Simulation summary

* Al0.75Ga0.25P0.4375Sb0.5625/AlAsSb (Sb fraction 0.6875), coherently strained to (001)-oriented InP: HSE06 + spin-orbit coupling Ev(Al0.75Ga0.25P0.4375Sb0.5625) - Ev(AlAs0.3125Sb0.6875) -0.166 eV, computed band gap Eg of Al0.75Ga0.25P0.4375Sb0.5625 1.344 eV, computed band gap Eg of AlAs0.3125Sb0.6875 1.324 eV
* K0.5Na0.5TaO3/K0.5Ag0.5Ta0.25Nb0.75O3, coherently strained to (001)-oriented K0.5Na0.5TaO3: a dielectric-dependent hybrid + spin-orbit coupling Ev(K0.5Na0.5TaO3) - Ev(K0.5Ag0.5Ta0.25Nb0.75O3) -0.459 eV, computed band gap Eg of K0.5Na0.5TaO3 3.946 eV, computed band gap Eg of K0.5Ag0.5Ta0.25Nb0.75O3 2.807 eV